DFT results

scandium nickel aluminum nitride (ScNiAlN) (space group P4/nmm, No. 129) / PBEsol+DMFT / electronic heat capacity coefficient γ: 3.688 mJ/(mol K²)
Ni2Al (space group I4/mmm) / PBEsol+DMFT / electronic heat capacity coefficient γ: 6.258 mJ/(mol K²)
lanthanum iron carbide (La3FeC3) (space group Cmcm, No. 63), (0 0 1)-oriented surface, 8.2-Å-thick slab / PBEsol+DMFT / electronic heat capacity coefficient γ: 24.808 mJ/(mol K²)
intermetallic PtPd2Ni6 (space group C2/m, No. 12) / PBEsol+DMFT / electronic heat capacity coefficient γ: 147.69 mJ/(mol K²)
RuNi3Cu4 (space group P-4m2) / PBEsol+DMFT / electronic heat capacity coefficient γ: 41.904 mJ/(mol K²)
intermetallic TiMn2Ga (space group Fm-3m, No. 225), at the lattice parameters of TiRu2Ga / PBEsol+DMFT / electronic heat capacity coefficient γ: 59.48 mJ/(mol K²)
hexagonal B2V, (10-11)-oriented surface, 7.8-Å-thick slab / PBEsol+DMFT / electronic heat capacity coefficient γ: 3.690 mJ/(mol K²)
GeNi2PdPtSi (space group P4mm, No. 99), -2.4% uniaxial deformation along [110] / PBEsol+DMFT / electronic heat capacity coefficient γ: 2.766 mJ/(mol K²)